First-principles data

formula  symmetry  theory  result
Zn2Ga3InO8  R-3m  DFT (PBEsol)  volume of the conventional unit cell (hexagonal axes) 459.2 Å³; number of atoms in the cell 42
MgSnN2 (magnesium tin nitride)  Cm  TPSS  unit cell volume 228.6 Å³; number of formula units Z 4
HfMoSb4  Cm  r2SCAN meta-GGA  unit cell volume 277.3 Å³; number of atoms in the cell 12
wurtzite AlP  P63mc  DFT (PBEsol)  cell volume V (4 atoms) 81.81 Å³; volume per atom 20.45 Å³
Pb2CdSnTe4  R-3m  BEEF-vdW  unit-cell volume (hexagonal axes, Z = 3) 818.7 Å³
Ta5OsSi2  I4/mcm  DFT (PBE)  unit cell volume 529.3 Å³; number of formula units Z 4; volume per atom 16.54 Å³
BaSr3S4  P63/mmc  HSE06 hybrid DFT  cell volume V 461.4 Å³; number of formula units Z 2
Na2HgSnSe4  I-42m  r2SCAN meta-GGA  cell volume V (16 atoms) 412.0 Å³; volume per atom 25.75 Å³